First-principles data

At the HSE06 level, Np₃O₁₂Rb₂Rh (space group P1̄, #2) shows a theoretical least direct gap of 1.53 eV.

At the r2SCAN level, In₄LaMgPd₂ (space group Amm2, #38) shows a quadrupole coupling size (Mg) of 6.10 MHz and a highest NQR line (Mg) of 1.71 MHz.

At the r2SCAN level, AlLa₂Pt₄Zn₃ (space group P4̄m2, #115) shows a volume of 19.2 Å³/atom.

According to r²SCAN with spin–orbit coupling, Tl2CeGeSe4 (space group P2/m) has a valence spin splitting of 0.00 meV, a valence spin splitting coefficient α of 0.00 eV Å, a conduction spin splitting of 0.00 meV and a conduction spin splitting coefficient α of 0.00 eV Å.

According to r²SCAN with HSE06 band edges, the point defect P_S in IrSSi (space group P2₁/c, #14) (at the chemical potential limit most favorable to the defect) has a formation energy with Fermi level at valence band top (charge 0) of 1.98 eV and a formation energy with Fermi level at valence band top (charge -1) of 2.19 eV.

At the r²SCAN+U+rVV10 level, Fe₃H₁₀NO₁₄S₂ (space group C2, #5) shows an effective density of valence states at 300 K of 7.5e+20 per cm³ and a distance to the next valence band of its spin of 0.26 eV.

According to r2SCAN, C₃Cr₄Ta₂Zn₃ (space group C2/c, #15) has a mean Bader charge (Ta) of 1.46 e, a mean Bader charge (Cr) of 0.89 e, a mean Bader charge (Zn) of -0.45 e and a mean Bader charge (C) of -1.72 e.

According to r2SCAN, CaNiGa4 (space group Cmcm) has an interband ε2 (0.5 eV) of 84, an interband ε2 (0.75 eV) of 56, an interband ε2 (1 eV) of 39, an interband ε2 (1.25 eV) of 36, an interband ε2 (1.5 eV) of 31 and an interband ε2 (2 eV) of 25.

According to r2SCAN, Au₄Sn₄Ti₃ (space group I4̄2m, #121) has an electrons per atom (filled shells, Sn 5p) of 3.1 and a band centre from the valence band top (filled shells, Sn 5p) of -2.76 eV.

According to HISS, Al₄Ga₃La₂Zn (space group P4̄m2, #115) has a volume of 20.2 Å³/atom.

According to r²SCAN with spin–orbit coupling, Li2BrCl (space group P-4m2) has a r2SCAN gap with the coupling of 5.72 eV.

According to r2SCAN, CrEuH₅ (space group Pnma, #62) has a mean Bader basin volume (Eu) of 18.3 Å³, a mean Bader basin volume (Cr) of 10.2 Å³ and a mean Bader basin volume (H) of 7.3 Å³.

According to HSE06+D3, BiHf₄N₂ (space group R3̄m, #166) (remark: the magnetic order is undecided) has a largest atomic moment of 0.12 μB and a magnetisation of 0.10 T.

According to r2SCAN, Eu₂N₇P₃ (space group P4̄2₁m, #113) has a formation energy of -1.03 eV/atom.

According to r²SCAN+rVV10 shifted to the HSE06 gap, GaSe₂Te (space group Pm, #6) has a theoretical onset above band gap of 0.26 eV, an onset of direct absorption at 10 per μm of 2.31 eV, a direct absorption at 589 nm of 1.8 per μm and an efficiency of an ideal solar cell 0.5 μm thick by direct absorption of 22.0 %.

At the r2SCAN level, tetragonal Mo2B (space group I4/mcm) (remark: has imaginary modes; without LO-TO splitting) shows a highest zone-center phonon frequency of 575 cm-1.

According to r2SCAN, zinc-blende AlAs has a longitudinal speed of sound of 6.07 km/s, a transverse speed of sound of 3.50 km/s and a Debye temperature of 404 K. As measured, it has a longitudinal speed of sound of 5.7 km/s (approximate, derived from GaAs/AlAs superlattice line frequencies with elastic model, along growth axis, Raman folded acoustic phonons) and a Debye temperature of 416 K (single crystal).

At the PBEsol level, DyIn₂Ni (001) (space group Cmcm, #63) (thickness t = 7.4 Å) shows a mean distance to the nearest neighbour of 2.677 Å, a distance between the film's outermost nuclei of 6.569 Å and a shortest distance between two atoms of 2.618 Å.

At the HSE06 level, Hf₃N₆Sc₂Zr (space group C2/m, #12) shows a theoretical band gap of 0.00 eV.

According to HSE06, Li₂S₄SbY (space group I4̄m2, #119) has a refractive index at 193 nm of 1.770 and an extinction coefficient at 193 nm of 1.351.

At the r2SCAN level, CuIrPdS₄ (space group Imma, #74) shows an elastic constant (C11) of 168 GPa, an elastic constant (C12) of 77.0 GPa, an elastic constant (C13) of 86.4 GPa, an elastic constant (C22) of 191 GPa, an elastic constant (C23) of 84.9 GPa and an elastic constant (C33) of 169 GPa.

According to r2SCAN, Mg4Be6O(PO4)6 (space group P23) has a volume of 12.1 Å³/atom.

According to r2SCAN, LuAlO3 (space group R-3c) has a mean electron effective mass of 0.45 m_e.

According to r2SCAN, a neutral Ti interstitial in Ti3N (space group R-3c) (32-atom cell) (remark: doubtful: the result may have an error that comes from the set-up or the analysis) has a largest shift of a host atom of 1.698 Å.

At the r²SCAN with HSE06 band edges level, the point defect Ga_Ti in rutile O₂Ti shows a transition level above valence band (0/-1) of 0.14 eV and a transition level below conduction band (0/-1) of 3.24 eV.

At the PBEsol level, AsTiZr (space group I4/mmm, #139) shows a density of states within about 0.2 eV of the Fermi level of 0.539 states/eV per atom.

At the r2SCAN level, BiC₂Sc₄Sn (space group P6̄m2, #187) shows a unscreened plasma energy of free electrons of 4.43 eV, a least unscreened plasma energy over polarisations of 1.06 eV, a lowest plasmon of 13.91 eV, a sunlight absorbed by an opaque piece of 46 % and a width of hyperbolic range of 0.19 eV.

According to r2SCAN, Ca₃Pd₅Zn₆ (space group Pmmn, #59) has a nearest neighbours (Pd–Zn) of 2.55 Å and a nearest neighbours (Ca–Pd) of 2.99 Å.

According to HSE06 with spin–orbit coupling, electrons in GeAsSe (space group C2/m) has a Seebeck coefficient at 900 K (doping 1e+18 per cm³) of -626 μV/K, a Seebeck coefficient at 900 K (doping 1e+19 per cm³) of -484 μV/K, a Seebeck coefficient at 900 K (doping 1e+20 per cm³) of -289 μV/K and a Seebeck coefficient at 900 K (doping 1e+21 per cm³) of -109 μV/K.

According to r²SCAN+U, double perovskite La₂MgMnO₆ has a net magnetic moment of 0.00 μB/atom.

At the HSE06 with spin–orbit coupling level, hole-type charge carriers in cubic vacancy-ordered double perovskite I₆Rb₂Te shows a highest power factor over relaxation time (300 K) of 15 ×10¹⁰ W/(m K² s), a highest power factor over relaxation time (600 K) of 25 ×10¹⁰ W/(m K² s) and a highest power factor over relaxation time (900 K) of 29 ×10¹⁰ W/(m K² s).

According to r²SCAN with spin–orbit coupling, conduction-band electrons in CuGeS₇Y₃ (space group P6₃, #173) has a Seebeck coefficient at 300 K (doping 1e+18 per cm³) of -534 μV/K, a Seebeck coefficient at 300 K (doping 1e+19 per cm³) of -339 μV/K, a Seebeck coefficient at 300 K (doping 1e+20 per cm³) of -169 μV/K and a Seebeck coefficient at 300 K (doping 1e+21 per cm³) of -74 μV/K.